Computed values

According to HSE06, CdAuNiSr in R3m, rhombohedral has a lowest optical phonon at the zone centre (negative if imaginary) of 67.55 cm⁻¹.
At the SevenNet-l3i5 (machine-learned potential) level, SnBaF₄ in P4/mmm, tetragonal shows a lowest optical phonon at the zone centre (negative if imaginary) of -135.4 cm⁻¹.
According to HSE06+D3, Hg₂Br₃I in Cm, monoclinic has a lowest optical phonon at the zone centre (negative if imaginary) of 10.64 cm⁻¹.
At the PBEsol level, Sr2PtZn in P4/mmm shows a lowest optical phonon at the zone centre (negative if imaginary) of 59.76 cm⁻¹, a resistivity from phonons at 300 K (in the basal plane) of 21.76 μΩ cm, a resistivity from phonons at 300 K (along c) of 19.02 μΩ cm, an electron-phonon coupling constant λ of 0.424 and an electrons' mean free path at 300 K of 7.108 nm.
At the r²SCAN+D3(BJ) level, Sb₂S₂Se in R3̄m, rhombohedral shows a lowest optical phonon at the zone centre (negative if imaginary) of 54.06 cm⁻¹.
According to PET-OMat-S (machine-learned potential), Pt₃Ba in R3̄m, rhombohedral has a lowest optical phonon at the zone centre (negative if imaginary) of 19.64 cm⁻¹.
At the PBEsol level, AuCa₂O₂Br in R3̄m, rhombohedral ((0001)-plane biaxial strain: -4.5%) shows a lowest optical phonon at the zone centre (negative if imaginary) of 72.19 cm⁻¹, a mean electronic relative permittivity of 4.703, a long-wavelength refractive index (mean over directions) of 2.169 and a birefringence (extraordinary less ordinary index) of -0.109.
At the r²SCAN level, Ga₄NP₂As in Pm, monoclinic shows a lowest optical phonon at the zone centre (negative if imaginary) of 72.35 cm⁻¹.